Calculated properties

Formula; Space group; System; Functional; Remark; Result
M-type TbTaO4; -; Ti at the Ta position (Ti_Ta); r²SCAN with HSE06 band edges; further charges may be stable; photoluminescence linewidth at 300 K for recombination of a conduction-band electron with the defect in charge state 0 0.67 eV
Ca2 Ir1 Ni3 P4; P-4m2; -; r2SCAN; -; "avg. Bader charge (Ca) 1.39 e; avg. Bader charge (Ni) -0.01 e; avg. Bader charge (Ir) -0.60 e; avg. Bader charge (P) -0.54 e"
Hf11 N12; P-1; -; r2SCAN; -; density of states at the Fermi level 0.22 per eV per atom
Mo1 S2 Se2 Sn1; Pm; under 4 GPa pressure; LDA; doubtful: the average over energy may be far from the value at the Fermi level itself, and can even change the other way; density of states within about 0.2 eV of the Fermi energy 0.403 states/eV per atom
Ta2VO6; P42/mnm; at 300 K; r²SCAN+U; -; "force from third-order IFCs as % of that from second-order IFCs at classical thermal displacements 15; percent 4-phonon contribution to τ⁻¹ of heat-carrying phonons 13; percent of lattice heat conduction due to interband phonon tunneling 5"
Be3 Se4 Zn1; R3m; temperature: 300; PBEsol; -; "lattice thermal conductivity along the most conductive direction at 300 K from the Boltzmann transport equation with PBEsol 32.09 W/mK; PBEsol-BTE mean phonon thermal conductivity at 300 K neglecting phonon-isotope scattering 33.17 W/mK; four-phonon scattering fraction for heat-carrying phonons at 300 K (BTE, PBEsol) 11.9 %; phonon mean free path at 50% cumulative lattice thermal conductivity at 300 K (BTE, PBEsol) 79.3 nm; PBEsol lattice thermal conductivity κa at T = 300 K from the Peierls–Boltzmann equation 32.09 W/mK; κph,b (300 K, PBEsol BTE) 32.09 W/mK"
Rh1 Sc2 Zn1; P4/mmm; -; r²SCAN-L; -; density of states within about 0.2 eV of the Fermi energy 0.597 states/eV per atom
Ca2 Ge1 Mg2 Si1; P4mm; -; r2SCAN; -; "energy above the convex hull 24 meV atom⁻¹; E_coh per atom 3.25 eV atom⁻¹; theoretical density 2.71 g/cm^3"
Ge1 Pt2 Si1 Ti2; R3m; -; PBEsol; -; ΔEf -0.94 eV atom⁻¹
Co1 Ni1 Pt1 Si3; R3m; neutral Pt vacancy (V_Pt), 24-atom supercell, referenced to the pure elements; mBEEF; doubtful: it includes the strain energy of another functional's geometry; defect formation energy 2.16 eV
Ag1 Al1 O6 Si2; C2/c; Al 2p core-level photoemission, reference: aluminium, in space group 225; r2SCAN; -; "binding energy relative to the valence band maximum 72.99 eV; core-electron binding energy shift (ΔCEBE) 0.29 eV; initial-state component of the XPS chemical shift -2.52 eV; BE shift due to core-hole screening 2.81 eV"
Fdd2 Ag2O3(010) on P2/c GdTaO4(001); -; -; r²SCAN+rVV10; -; "work of separation per unit area 1.72 J m-2; shortest nearest-neighbor distance across the interface 2.00 Å; interface dipole barrier -0.439 eV"
KSnO(PO4); Pna21; Pr on K's site, site 4a at 0.13 0.78 0.26, in the growth that favours it most; r²SCAN with HSE06 band edges; further charges may be stable; defect formation energy at mid-gap 1.01 eV
Cr1 In1 O6 Sr3; R-3c; -; r²SCAN+U; -; "B/G 1.73; longitudinal sound velocity 6.07 km s⁻¹; shear sound velocity 3.47 km s⁻¹; mean sound velocity vm 3.86 km s⁻¹; TD 479 K; κ_min 1.3 W/mK"
NaAlSiO4; Pca21; Na vacancy, site 4a at 0.02 0.05 0; r²SCAN with HSE06 band edges; further charges may be stable; "trap level Et − Ev (0/-) 1.95 eV; trap depth Ec − Et (0/-) 4.57 eV"
Cu1 Mn4 Ni1 Se8; F-43m; -; r²SCAN with spin–orbit coupling; -; "orbital moment per Cu atom (M ∥ a) 0.010 μ_B; orbital moment per Ni atom (M ∥ a) 0.087 μ_B; orbital moment per Mn atom (M ∥ a) 0.017 μ_B"
NiPb in contact with a-SiO2; -; -; r2SCAN; a learned potential made the glass; "effective work function (EWF) 3.984 eV; work function of the metal surface exposed by separating the interface 3.954 eV; work of adhesion Wad for rigid separation 0.054 J m-2"
monoclinic MnSb2S4; C2/m; -; r²SCAN+rVV10; -; "avg. Bader charge (Mn) 1.28 e; avg. Bader charge (Sb) 1.28 e; avg. Bader charge (S) -0.96 e"
KSi2O4(OH); C2/m; -; r2SCAN; -; bulk modulus B 34 GPa
Ta15 W1; Pm-3m; -; r2SCAN; -; "interband imaginary permittivity ε″ at 3 eV 15; interband imaginary permittivity ε″ at 5 eV 15"
V4MnFe3; Im-3m; double counting: fixed, bands: r2scan, kelvin: 600; r²SCAN+DMFT at 600 K with a fixed double counting; -; share of the density of states projected onto magnetic ions at the poorer gap edge in dynamical mean-field theory (0 if there is no gap or a wide band sets it) 0.00 %
Y11Ta5O28; Pm; -; r2SCAN; -; second-order elastic constant C46 -0.7 GPa
Fe5 Pd7; P4/mmm; (113) slab; r2SCAN; -; specific surface energy 1.69 J m-2
amorphous Al76Hf13Zr11 oxynitride with 37% N; -; -; r²SCAN+rVV10; a learned potential made the glass; "density (d) 4.480 g/cm^3; Young's modulus 173.140 GPa; average number of nearest neighbors per cation 4.641; mean bond length 1.931 Å; energy of formation -2.562 eV atom⁻¹"
C9H11CdClN6O; P-1; -; r²SCAN+rVV10; -; "B/G 1.82; longitudinal sound velocity 2.85 km s⁻¹; shear sound velocity 1.61 km s⁻¹; mean sound velocity vm 1.79 km s⁻¹; TD 241 K; κ_min 0.69 W/mK"
Cr2 Ga3 Zn9; P-3m1; -; r2SCAN; -; "principal component of the electric field gradient at the chromium site -0.24 ×10²¹ V/m²; EFG asymmetry (Cr) 0.00; magnitude of the Cr quadrupole coupling constant 0.887 MHz; highest Cr NQR frequency 0.443 MHz; principal component of the electric field gradient at the gallium site -9.57 ×10²¹ V/m²; EFG asymmetry (Ga) 0.26"
Fe7 Pt1; Im-3m; (211) slab, terminated by a half-occupied layer of Fe over Fe3Pt; r2SCAN; -; azimuthally averaged tensile surface stress 1.8 N/m
WRu5Si4; P4/mmm; -; r2SCAN; -; "N_5d(EF) of W in states/(eV·W atom) 0.61; N_4d(EF) of Ru in states/(eV·Ru atom) 0.23; N_3p(EF) of Si in states/(eV·Si atom) 0.065"
amorphous HfO1.195N0.537; -; -; r²SCAN+rVV10; "a learned potential made the glass; this method failed its lab check; its conductivities tend to be low"; thermal conductivity at 600 K from Allen-Feldman theory 0.981 W/mK
Mg1 Rh1 Ru1 Zr1; F-43m; -; PBEsol; -; "wavenumber of the lowest-lying optical phonon at the Brillouin zone centre (negative if imaginary) 167.7 1/cm; EPC constant λ 0.254; electron mean free path at 300 K 10.10 nm"
Cu2HgGeTe2Se2; C2; (100) surface; r²SCAN+rVV10; -; specific surface energy 0.44 J m-2
Bi5 O12 Ti2; C2/m; -; r2SCAN; -; V/N 14.1 Å³ per atom